Computed values

Calculations on Ag2In (P63/mmc) with GGA-PBEsol yield a conventional cell volume of 110.6 Å³ and a number of atoms in the cell of 6.
With MACE-MPA-0 (machine-learned potential), we obtain for CoIr2 (P-3m1) a unit cell volume (3 atoms) of 40.67 Å³ and a volume per atom of 13.56 Å³.
Calculations on Sr$_2$ClF$_3$ (Pn$\bar{3}$m) with GGA-PBEsol yield a unit cell volume (Z = 2) of 233.9 Å³.
Calculations on cubic RbCdF$_3$ (Pm$\bar{3}$m) with BLYP yield a volume of the unit cell of 94.19 Å³ and a number of atoms in the cell of 5.
Calculations on Au$_2$Nb$_4$N$_3$ (R$\bar{3}$m) with revTPSS yield a unit cell volume (hexagonal axes, Z = 3) of 347.8 Å³ and a volume per atom of 12.88 Å³.
Calculations on YSc$_2$Zr (R$\bar{3}$m) with GGA-PBEsol yield a cell volume (hexagonal axes) of 296.5 Å³, a number of atoms in the cell of 12 and a volume per atom of 24.71 Å³.
With r2SCAN meta-GGA, we obtain for NbRh$_4$Sb (I4/mmm) a volume of the unit cell (24 atoms) of 426.0 Å³ and a volume per atom of 17.75 Å³.
With rigid-ion Morse (force field), we obtain for SnGe2O6 (P-31m) a volume of the conventional unit cell of 92.37 Å³, a number of atoms in the cell of 9 and a volume per atom of 10.26 Å³.
Calculations on Ta$_5$VRu$_4$ (P4/mmm) with r2SCAN meta-GGA yield a conventional cell volume (Z = 1) of 157.1 Å³.
With r2SCAN+rVV10, we obtain for Na2SiO2(OH)2·5H2O (P21) a unit-cell volume of 398.9 Å³, a number of atoms in the cell of 48 and a volume per atom of 8.310 Å³.
Calculations on Sn$_4$Ge$_7$Si (P3m1) with PET-OMAD-S (machine-learned potential) yield a cell volume V of 316.0 Å³, a number of atoms in the cell of 12 and a volume per atom of 26.33 Å³.
With r2SCAN meta-GGA, we obtain for ordered Ga$_{0.25}$Al$_{0.75}$N (Pm) a cell volume V of 85.20 Å³, a number of atoms in the cell of 8 and a volume per atom of 10.65 Å³.
With r2SCAN meta-GGA, we obtain for Ti5SnN2 (Cmmm) a volume of the conventional unit cell of 222.7 Å³ and a number of atoms in the cell of 16.
With r2SCAN meta-GGA, we obtain for rocksalt-derived Mg$_2$NbN$_3$ (C2/m) a cell volume of 249.8 Å³ and a number of formula units Z of 4.
With r2SCAN+rVV10, we obtain for Ni$_4$GaGe$_3$ (Pmc2$_1$) a unit cell volume of 209.4 Å³ and a number of formula units Z of 2.
Calculations on Mg$_3$NiO$_4$ (C2/c) with r2SCAN+U yield a cell volume V (32 atoms) of 295.7 Å³.
With GGA-PBEsol, we obtain for VSi2 (I4/mmm) a cell volume V of 75.13 Å³ and a number of formula units Z of 2.
With N12, we obtain for ScTiP$_2$ (R$\bar{3}$m) a conventional cell volume (hexagonal axes) of 188.0 Å³ and a number of atoms in the cell of 12.
With r2SCAN meta-GGA, we obtain for SrMg$_2$GaGe (I4mm) a conventional cell volume (Z = 2) of 235.4 Å³ and a volume per atom of 23.54 Å³.
With GGA-PBEsol, we obtain for MgY$_4$Se$_7$ (Cm) a unit-cell volume of 583.3 Å³ and a number of formula units Z of 2.
Calculations on Mg$_2$MoCr$_3$C$_2$ (P6$_3$/mmc) with r2SCAN meta-GGA yield a cell volume V (32 atoms) of 427.8 Å³.
With r2SCAN+rVV10, we obtain for AgPdBr$_5$ (P$\bar{1}$) a unit-cell volume of 373.1 Å³ and a number of atoms in the cell of 14.
Calculations on In$_7$AlAs$_8$ (P$\bar{4}$2m) with r2SCAN meta-GGA yield a unit cell volume of 443.0 Å³ and a number of formula units Z of 1.
With r2SCAN+D3(BJ)-ATM, we obtain for K3Ta2AsO9 (P-3m1) a unit cell volume of 175.9 Å³, a number of formula units Z of 1 and a volume per atom of 11.73 Å³.
With EAM (force field), we obtain for Co$_9$AgCu$_2$ (P$\bar{1}$) a unit cell volume (Z = 1) of 142.1 Å³.
Calculations on CuAgIn$_2$S$_3$Te (Cm) with MACE-MPA-0+D3(BJ) (machine-learned potential) yield a unit cell volume (Z = 2) of 393.6 Å³ and a volume per atom of 24.60 Å³.
With GGA-PBEsol, we obtain for MoNbWC$_3$ (P3m1) a unit cell volume of 62.69 Å³, a number of formula units Z of 1 and a volume per atom of 10.45 Å³.
With r2SCAN+D3, we obtain for RhGa3 (P42/mnm) a cell volume (16 atoms) of 272.2 Å³ and a volume per atom of 17.01 Å³.
Calculations on Pb$_4$LaTe$_5$ (I4/mmm) with r2SCAN meta-GGA yield a conventional cell volume of 704.6 Å³ and a number of formula units Z of 2.
With PBE+D3(BJ), we obtain for monoclinic Bi4SSeTe4 (C2/m) a unit cell volume of 623.9 Å³, a number of formula units Z of 2 and a volume per atom of 31.20 Å³.
Calculations on CsLaNF (R3m) with RPBE yield a conventional cell volume (hexagonal axes) of 290.0 Å³, a number of atoms in the cell of 12 and a volume per atom of 24.17 Å³.
With r2SCAN+rVV10, we obtain for Nb3MoRu (Cmcm) a cell volume V (Z = 4) of 329.0 Å³ and a volume per atom of 16.45 Å³.